| crystal | symmetry | theory | result |
|---|---|---|---|
| rhombohedral ZnSnBi2 | R3m | GGA-PBE | unit cell volume (hexagonal axes, Z = 3) 430.0 Å³ |
| monoclinic K2AcIrO6 | C2/m | r²SCAN | conventional cell volume (Z = 2) 323.0 Å³; volume per atom 16.15 Å³ |
| cubic ZrO2 | P-43m | r²SCAN | unit-cell volume 133.8 Å³; number of formula units Z 4 |
| orthorhombic CaCrAs | Pnma | r²SCAN | unit cell volume 249.4 Å³; number of formula units Z 4 |
| orthorhombic Tl4AgScH8 | Cmmm | PET-MAD-S 1.6 (machine-learned potential) | volume of the unit cell 471.4 Å³; number of formula units Z 2 |
| trigonal Ga4AlBAs6 | P3m1 | PET-OMat-S (machine-learned potential) | unit cell volume 265.1 Å³; number of atoms in the cell 12 |
| rhombohedral BaPbF6 | R-3m | HSE | cell volume V (hexagonal axes, Z = 3) 388.3 Å³ |
| rhombohedral BiSbSeTe2 | R3m | PBE+D3(BJ) | cell volume (hexagonal axes, Z = 3) 460.5 Å³ |
| LiAg3Te2 | Pc | r²SCAN | conventional cell volume (12 atoms) 271.2 Å³ |
| La2SeS3 | Pc | MACE-MPA-0 (machine-learned potential) | volume of the conventional unit cell (12 atoms) 286.0 Å³ |
| Ca2(CN2)F2 | P-1 | HSE | unit cell volume (Z = 1) 94.92 Å³ |
| orthorhombic Tb3Ru4Si12 | Cmce | r²SCAN | conventional cell volume 1216 Å³; number of formula units Z 4 |